Calculated properties

Task: estimate the r²SCAN+rVV10 result for monoclinic Nb₂CaTl₂O₇ (space group No. 12).
Answer: EFG tensor eigenvalue V_zz for Nb -9.44 ×10²¹ V/m², EFG asymmetry parameter η at the Nb site 0.13, magnitude of C_Q(Nb) 73.1 MHz and highest Nb NQR frequency 12.2 MHz

Q: What does r²SCAN give for monazite-type CaSeO₄?
A: The energy above hull (E_hull) is 8 meV atom⁻¹, the atomisation energy per atom is 4.47 eV per atom and the crystal density is 3.87 g/cm^3.
As measured, CaSeO4 (tetragonal, I41/a) has a density of 3.93 g/cm³.

Q: What does r²SCAN+rVV10 give for trigonal Bi₂La₃Se (space group No. 164)?
A: The N(E_F) is 0.36 per eV per atom.

Task: estimate the r²SCAN result for cubic Zn₇Ru (space group No. 225).
Answer: ε_2 at 0.5 eV excluding the intraband (Drude) term 28, ε_2 at 0.75 eV excluding the intraband (Drude) term 26, ε_2 at 1 eV excluding the intraband (Drude) term 29, ε_2 at 1.25 eV excluding the intraband (Drude) term 32, ε_2 at 1.5 eV excluding the intraband (Drude) term 24 and ε_2 at 2 eV excluding the intraband (Drude) term 31

Task: estimate the Boltzmann equation in r²SCAN+U result for monoclinic CaV₂As₂O₈F₂ (space group No. 5) (remark: without scattering by spins).
Answer: κ_L,max/κ_L,min at 300 K from the r²SCAN+U phonon BTE 1.28, minimum over directions of the lattice thermal conductivity κ_l at 300 K from Boltzmann transport using r2SCAN with a Hubbard U correction 2.56 W/(m·K) and average lattice thermal conductivity at 300 K (r2SCAN+U) 2.90 W/(m·K)

Task: estimate the r²SCAN result for monoclinic Ga₃SiCN₃ (space group No. 6) (at 600 K).
Answer: lattice thermal conductivity κ_L of an individual 100 nm crystallite along the a axis 15 W/(m·K), lattice thermal conductivity along the b axis within a single 100 nm grain 26 W/(m·K) and intragrain lattice thermal conductivity along c for a grain size of 100 nm 17 W/(m·K)

Q: What does r²SCAN shifted to the HSE06 gap give for AgNbWO6 (space group P-31c)?
A: The long-wavelength index of refraction is 2.34, the high-frequency dielectric constant is 5.50, the real refractive index (589 nm) is 2.49, the Δn(λ → ∞) is 0.116, the double refraction for 589 nm light is 0.105 and the V_d is 11.

Q: What does r²SCAN+rVV10 give for ZrN(100) deposited on SnO(001)?
A: The d_min (film–substrate) is 3.29 Å and the interface dipole is -1.53 eV.

Q: What does HSE06 + spin-orbit coupling give for electrons in zircon-type ScPO4 (space group I41/amd)?
A: The (PF/τ)_max (300 K) is 37 ×10¹⁰ W/(m K² s), the (PF/τ)_max (600 K) is 48 ×10¹⁰ W/(m K² s) and the (PF/τ)_max (900 K) is 46 ×10¹⁰ W/(m K² s).

Task: estimate the r²SCAN result for tetragonal In₃Hf₁₂Mg (space group No. 123).
Answer: hyperbolic bandwidth 0.00 eV and mean imaginary part of the interband dielectric function from 800 to 2500 nm 50

Task: estimate the r²SCAN+U result for Cr(OH)3 (space group R-3).
Answer: VB effective density of states at 300 K 6.2e+20 per cm³, separation of the two highest valence bands in the VBM spin channel 0.00 eV and splitting between the highest spin-up and highest spin-down valence states 1.44 eV

Task: estimate the r²SCAN result for Mg2MnTaN4 (space group P2/m).
Answer: ε_2 at 3 eV excluding the intraband (Drude) term 9.6 and ε_2 at 5 eV excluding the intraband (Drude) term 5.2